Simulation summary

In19As28Te53 glass (at.%) by r2SCAN with HSE06's shift (remark: a learned potential made the glass; this method failed a lab check: Tauc gap, between like materials) -> calculated E_g (Tauc) 0.829 eV
Mg3ZnAl12 (space group P4/mmm) by r²SCAN -> Zn 3d orbital occupancy per atom 9.9, mean energy of the filled zinc 3d states measured from the Fermi level -7.90 eV, Al 3p orbital occupancy per atom 2.3, mean energy of the filled aluminum 3p states measured from the Fermi level -4.00 eV
tetragonal Ba4PbO5 (space group I4, tetragonal) by r²SCAN (remark: has imaginary modes) -> phonon ω_min (imaginary modes negative) -70 1/cm, frequency of the highest phonon mode 493 1/cm, maximum ω_LO(Γ) 486 1/cm
wurtzite AlAs (space group P63mc, hexagonal) by r²SCAN -> B_0 76 GPa; vs measured: AlAs (zincblende, F-43m): bulk modulus 77 GPa
tetragonal CuInSiS4 (space group I-4, tetragonal) by r²SCAN (remark: signs depend on the cell's orientation) -> SHG tensor component d31 43.1 pm/V, SHG tensor component d14 10.9 pm/V
orthorhombic Y3AlO6 (space group Cmc21, orthorhombic), oxygen-site chlorine (ClO), 4a site, fractional coordinates 0, 0.45, 0.71, growth limit where the defect forms most readily by r2SCAN with HSE06 band edges -> formation energy (E_F = E_g/2) 1.02 eV
SiO2(101) (P41212) on AgAlS2(110) by r2SCAN+rVV10 -> shortest film–substrate distance 1.72 Å
Mn0.733Ga0.267Ni (space group Pm-3m, cubic), chemically disordered alloy by r²SCAN (remark: The cell didn't keep the structure that is given, since it was strained by 5%, so its values are those of a distorted form) -> energy of mixing -8.5 meV/atom, interaction parameter Ω -0.087 eV per shared site, net spin magnetization 1.75 μ_B/atom, mass density 7.98 g cm⁻³, relative volume deviation from Vegard's law -0.2 %
Sr2Ag2In (space group C2/c), (100) surface, 15.4 Å film by PBEsol -> average DOS within approximately ±0.2 eV of the Fermi level 0.618 states/eV per atom
tetragonal BaRuRhP2 (space group I-4m2, tetragonal) by rVV10 -> formation energy per atom -0.96 eV/atom
(SiO2)0.883(B2O3)0.117 glass by r2SCAN+rVV10 (remark: a learned potential made the glass; the cells have voids) -> harmonic heat capacity at 500 K 1.01 kJ/(kg K), harmonic heat capacity at 600 K 1.08 kJ/(kg K)
rhombohedral CdGa4P4S (space group R3m, rhombohedral) by r2SCAN shifted to the HSE06 gap -> calculated absorption threshold measured from the band-gap energy 0.15 eV, direct absorption onset at α = 10 μm⁻¹ 3.31 eV, α_dir(589 nm) 0.00 per μm, photovoltaic efficiency limit of a 0.5 μm film from direct optical transitions 11.7 %
Ti3Ni (space group Cmcm), (001) surface, 6.1 Å film by r²SCAN -> mean nearest-neighbor separation 2.497 Å, separation of the film's two opposite outermost atomic planes 4.051 Å, shortest interatomic distance 2.370 Å
orthorhombic NaPt5Ge2 (space group Immm, orthorhombic) by r²SCAN -> DOS(E_F) (with SOC) 0.32 per eV per atom
orthorhombic Ba3In2OsO9 (space group Immm, orthorhombic), Os-189 Moessbauer spectrometry by r²SCAN -> Os Mössbauer isomer shift with respect to the ¹⁸⁹Ir source -0.77 mm/s
β-In0.5Ga1.5O3–β-In0.25Ga1.75O3 heterointerface on β-In0.25Ga1.75O3(−201) by a dielectric-dependent hybrid + spin-orbit coupling (remark: this method failed a lab check: barrier for holes) -> VBO (β-In0.5Ga1.5O3 − β-In0.25Ga1.75O3) 0.144 eV